| compound | space group | method | result |
|---|---|---|---|
| Sb2Te2Se | R3m | HSE06+SOC | thermopower of the undoped material at 600 K assuming DOS-proportional scattering -139 uV/K; thermopower of the undoped material at 900 K assuming DOS-proportional scattering -106 uV/K |
| B2 CsAu | - | r²SCAN+SOC | thermopower of the undoped material at 900 K assuming DOS-proportional scattering 462 uV/K |